Simulation summary

r2SCAN gives Sr(OH)2 in No. 62 an electron Fröhlich parameter αe of 2.96, a polaronic binding energy of a conduction electron of 169 meV, an electron effective mass including polaronic renormalisation of 0.87 m0, a valence-band Fröhlich constant of 9.19 and an average longitudinal optical (LO) phonon energy of 55 meV.
r²SCAN+rVV10 gives Cs4AtBr3 in Cmmm an energy separation between the two highest valence bands of 0.09 eV.
r²SCAN+rVV10 predicts that CuInI2Br2 in No. 1 has an enthalpy of formation of -0.6 eV atom⁻¹.
r²SCAN+D3(BJ)-ATM+SOC gives Li2AcInSe3S in No. 8 a calculated minimum direct band gap of 2.843 eV.